Computed values

Formula & Symmetry & Functional & Density ρ [g/cm³] & Energy relative to competing phases [meV per atom] & Cohesive energy per atom [eV/atom] \\
\hline
CdPt3O6 & Cmmm, no. 65 & r2SCAN+rVV10 & 11.33 & -76 & 4.56 \\